Calculated properties

According to r²SCAN, Sr3GaN3 in P6_3/m (at 600 K) has a lattice component of thermal conductivity (κl) of 2.6 W/(m·K), an isotopically pure lattice thermal conductivity of 2.6 W/(m·K), a lattice contribution to the thermal conductivity with 100 nm grains of 1.9 W/(m·K), a phononic thermal diffusivity of 1.3 mm²/s, a constant-volume heat capacity of 2.07 MJ/(m³ K) and a heat-capacity-weighted anharmonic phonon linewidth as a percentage of frequency of 5.1.
According to r²SCAN+rVV10, C5H5ClCuN3O2 in P21/c has a shear modulus of 6.6 GPa, an elastic modulus (E) of 17.8 GPa, a Poisson's ratio of 0.35, a ρ_calc of 2.19 g/cm^3, a bulk modulus of elasticity of 18.1 GPa and an AU of 3.8.